Task: estimate the PET-OMat-S (machine-learned potential) result for InMgNi2 [P4/mmm].
Answer: unit-cell volume 58.96 Å³ and number of formula units Z 1

Q: What does r2SCAN give for O9TaTc2 [P-3m1]?
A: The unit cell volume is 150.4 Å³ and the number of atoms in the cell is 12.

Q: What does PBEsol give for Zr6In2N [Fm-3m]?
A: The cell volume V (36 atoms) is 707.5 Å³.

Q: What does r2SCAN+rVV10 give for LiZnAs [P4/nmm]?
A: The unit cell volume (Z = 2) is 102.9 Å³.